{"compound": "orthorhombic Fe1 Mn1 Ni2", "space_group": "Pmmm, no. 47", "method": "MEAM (force field)", "unit cell volume (Z = 1) [Å³]": 46.40}
{"compound": "trigonal C2 Lu3", "space_group": "P3̄m1, no. 164", "method": "r2SCAN meta-GGA", "volume of the unit cell (5 atoms) [Å³]": 94.83}